Simulation summary

According to r2SCAN+rVV10, glassy 31.5La$_{2}$O$_{3}$·46.2ZrO$_{2}$·22.3Ta$_{2}$O$_{5}$ (remark: a learned potential made the glass) has a minimum thermal conductivity at 300 K (Cahill-Pohl model) of 0.84 W m-1 K-1, a Cahill-Pohl minimum thermal conductivity at high temperature of 0.92 W m-1 K-1, a longitudinal sound velocity of 4.74 km/s and a transverse sound velocity of 2.43 km/s.
At the r2SCAN+rVV10 level, glassy 51TiO$_{2}$·49TeO$_{2}$ (remark: a learned potential made the glass) shows a minimum thermal conductivity at 300 K (Cahill-Pohl model) of 0.81 W m-1 K-1, a Cahill-Pohl minimum thermal conductivity at high temperature of 0.88 W m-1 K-1, a longitudinal sound velocity of 4.25 km/s and a transverse sound velocity of 2.42 km/s.
At the r2SCAN+rVV10 level, glassy Ge$_{22}$Si$_{20}$Sb$_{28}$Te$_{30}$ (remark: a learned potential made the glass; its conductivities tend to be high) shows a minimum thermal conductivity at 300 K (Cahill-Pohl model) of 0.36 W m-1 K-1, a Cahill-Pohl minimum thermal conductivity at high temperature of 0.37 W m-1 K-1, a longitudinal sound velocity of 2.97 km/s and a transverse sound velocity of 1.69 km/s.
At the r2SCAN+rVV10 level, glassy Ge$_{19}$Si$_{30}$Te$_{14}$S$_{37}$ (remark: a learned potential made the glass; its conductivities tend to be high) shows a minimum thermal conductivity at 300 K (Cahill-Pohl model) of 0.41 W m-1 K-1, a Cahill-Pohl minimum thermal conductivity at high temperature of 0.43 W m-1 K-1, a longitudinal sound velocity of 3.23 km/s and a transverse sound velocity of 1.84 km/s.
According to r2SCAN+rVV10, glassy 57.1HfO$_{2}$·24.2La$_{2}$O$_{3}$·18.6ZrO$_{2}$ (remark: a learned potential made the glass) has a minimum thermal conductivity at 300 K (Cahill-Pohl model) of 0.83 W m-1 K-1, a Cahill-Pohl minimum thermal conductivity at high temperature of 0.92 W m-1 K-1, a longitudinal sound velocity of 4.78 km/s and a transverse sound velocity of 2.40 km/s.
According to r2SCAN+rVV10, amorphous B54N46 at 2.716 g/cm³ (remark: a learned potential made the glass) has a minimum thermal conductivity at 300 K (Cahill-Pohl model) of 1.9 W m-1 K-1, a Cahill-Pohl minimum thermal conductivity at high temperature of 4.0 W m-1 K-1, a longitudinal sound velocity of 12.6 km/s and a transverse sound velocity of 7.60 km/s.
At the r2SCAN+rVV10 level, glassy Si$_{77}$H$_{23}$ (at.%, density 2.113 g/cm³) (remark: a learned potential made the glass) shows a minimum thermal conductivity at 300 K (Cahill-Pohl model) of 1.0 W m-1 K-1, a Cahill-Pohl minimum thermal conductivity at high temperature of 1.2 W m-1 K-1, a longitudinal sound velocity of 6.95 km/s and a transverse sound velocity of 4.00 km/s.
According to r2SCAN+rVV10, glassy Ge$_{23}$As$_{7}$Se$_{39}$S$_{31}$ (remark: a learned potential made the glass; its conductivities tend to be high) has a minimum thermal conductivity at 300 K (Cahill-Pohl model) of 0.28 W m-1 K-1, a Cahill-Pohl minimum thermal conductivity at high temperature of 0.28 W m-1 K-1, a longitudinal sound velocity of 2.28 km/s and a transverse sound velocity of 1.28 km/s.
According to r2SCAN+rVV10, glassy 76SnO$_{2}$·17In$_{2}$O$_{3}$·7WO$_{3}$ (remark: a learned potential made the glass) has a minimum thermal conductivity at 300 K (Cahill-Pohl model) of 0.91 W m-1 K-1, a Cahill-Pohl minimum thermal conductivity at high temperature of 1.0 W m-1 K-1, a longitudinal sound velocity of 5.02 km/s and a transverse sound velocity of 2.50 km/s.
At the r2SCAN+rVV10 level, glassy 82.4SiO$_{2}$·17.6P$_{2}$O$_{5}$ (remark: a learned potential made the glass) shows a minimum thermal conductivity at 300 K (Cahill-Pohl model) of 1.0 W m-1 K-1, a Cahill-Pohl minimum thermal conductivity at high temperature of 1.2 W m-1 K-1, a longitudinal sound velocity of 5.70 km/s and a transverse sound velocity of 3.33 km/s.
According to r2SCAN+rVV10, glassy 52Ta$_{2}$O$_{5}$·48Al$_{2}$O$_{3}$ (remark: a learned potential made the glass) has a minimum thermal conductivity at 300 K (Cahill-Pohl model) of 0.97 W m-1 K-1, a Cahill-Pohl minimum thermal conductivity at high temperature of 1.1 W m-1 K-1, a longitudinal sound velocity of 5.00 km/s and a transverse sound velocity of 2.78 km/s.
According to r2SCAN+rVV10, glassy (In$_{2}$O$_{3}$)$_{0.852}$(SnO$_{2}$)$_{0.148}$ (remark: a learned potential made the glass) has a minimum thermal conductivity at 300 K (Cahill-Pohl model) of 0.90 W m-1 K-1, a Cahill-Pohl minimum thermal conductivity at high temperature of 1.0 W m-1 K-1, a longitudinal sound velocity of 5.05 km/s and a transverse sound velocity of 2.53 km/s.
At the r2SCAN+rVV10 level, amorphous Ge28Se37S35 (remark: a learned potential made the glass; its conductivities tend to be high) shows a minimum thermal conductivity at 300 K (Cahill-Pohl model) of 0.27 W m-1 K-1, a Cahill-Pohl minimum thermal conductivity at high temperature of 0.28 W m-1 K-1, a longitudinal sound velocity of 2.30 km/s and a transverse sound velocity of 1.25 km/s.
According to r2SCAN+rVV10, glassy 83.5Ta$_{2}$O$_{5}$·16.5TiO$_{2}$ (remark: a learned potential made the glass) has a minimum thermal conductivity at 300 K (Cahill-Pohl model) of 0.77 W m-1 K-1, a Cahill-Pohl minimum thermal conductivity at high temperature of 0.83 W m-1 K-1, a longitudinal sound velocity of 4.04 km/s and a transverse sound velocity of 2.25 km/s.
According to r2SCAN+rVV10, glassy 71GeO$_{2}$·29Ta$_{2}$O$_{5}$ (remark: a learned potential made the glass) has a minimum thermal conductivity at 300 K (Cahill-Pohl model) of 0.76 W m-1 K-1, a Cahill-Pohl minimum thermal conductivity at high temperature of 0.82 W m-1 K-1, a longitudinal sound velocity of 3.97 km/s and a transverse sound velocity of 2.27 km/s.
At the r2SCAN+rVV10 level, glassy 56SiO$_{2}$·44CaO (remark: a learned potential made the glass) shows a minimum thermal conductivity at 300 K (Cahill-Pohl model) of 0.97 W m-1 K-1, a Cahill-Pohl minimum thermal conductivity at high temperature of 1.1 W m-1 K-1, a longitudinal sound velocity of 5.59 km/s and a transverse sound velocity of 3.02 km/s.
According to r2SCAN+rVV10, amorphous Si89Ca11 oxynitride with 52% N (remark: a learned potential made the glass) has a minimum thermal conductivity at 300 K (Cahill-Pohl model) of 1.4 W m-1 K-1, a Cahill-Pohl minimum thermal conductivity at high temperature of 1.8 W m-1 K-1, a longitudinal sound velocity of 8.14 km/s and a transverse sound velocity of 4.67 km/s.
According to r2SCAN+rVV10, amorphous Si67La33 oxynitride with 55% N (remark: a learned potential made the glass) has a minimum thermal conductivity at 300 K (Cahill-Pohl model) of 1.1 W m-1 K-1, a Cahill-Pohl minimum thermal conductivity at high temperature of 1.2 W m-1 K-1, a longitudinal sound velocity of 6.18 km/s and a transverse sound velocity of 3.25 km/s.
At the r2SCAN+rVV10 level, glassy 38.5Ta$_{2}$O$_{5}$·46.2TiO$_{2}$·15.4Nb$_{2}$O$_{5}$ (remark: a learned potential made the glass) shows a minimum thermal conductivity at 300 K (Cahill-Pohl model) of 0.81 W m-1 K-1, a Cahill-Pohl minimum thermal conductivity at high temperature of 0.88 W m-1 K-1, a longitudinal sound velocity of 4.31 km/s and a transverse sound velocity of 2.38 km/s.
At the r2SCAN+rVV10 level, amorphous Ti80Nb14Pb6 oxide (remark: a learned potential made the glass) shows a minimum thermal conductivity at 300 K (Cahill-Pohl model) of 1.1 W m-1 K-1, a Cahill-Pohl minimum thermal conductivity at high temperature of 1.3 W m-1 K-1, a longitudinal sound velocity of 5.94 km/s and a transverse sound velocity of 3.18 km/s.
According to r2SCAN+rVV10, glassy 57.1ZrO$_{2}$·14.3Bi$_{2}$O$_{3}$·28.6WO$_{3}$ (remark: a learned potential made the glass) has a minimum thermal conductivity at 300 K (Cahill-Pohl model) of 0.70 W m-1 K-1, a Cahill-Pohl minimum thermal conductivity at high temperature of 0.74 W m-1 K-1, a longitudinal sound velocity of 3.89 km/s and a transverse sound velocity of 2.08 km/s.
According to r2SCAN+rVV10, glassy 74.8In$_{2}$O$_{3}$·12.1Al$_{2}$O$_{3}$·13.1ZnO (remark: a learned potential made the glass) has a minimum thermal conductivity at 300 K (Cahill-Pohl model) of 0.94 W m-1 K-1, a Cahill-Pohl minimum thermal conductivity at high temperature of 1.1 W m-1 K-1, a longitudinal sound velocity of 5.26 km/s and a transverse sound velocity of 2.60 km/s.
According to r2SCAN+rVV10, glassy Ga$_{19}$Ge$_{47}$Se$_{34}$ (remark: a learned potential made the glass; its conductivities tend to be high) has a minimum thermal conductivity at 300 K (Cahill-Pohl model) of 0.49 W m-1 K-1, a Cahill-Pohl minimum thermal conductivity at high temperature of 0.52 W m-1 K-1, a longitudinal sound velocity of 3.66 km/s and a transverse sound velocity of 2.10 km/s.
According to r2SCAN+rVV10, glassy 61.7SiO$_{2}$·13Al$_{2}$O$_{3}$·10.5La$_{2}$O$_{3}$·14.8SrO (remark: a learned potential made the glass) has a minimum thermal conductivity at 300 K (Cahill-Pohl model) of 0.96 W m-1 K-1, a Cahill-Pohl minimum thermal conductivity at high temperature of 1.1 W m-1 K-1, a longitudinal sound velocity of 5.24 km/s and a transverse sound velocity of 2.93 km/s.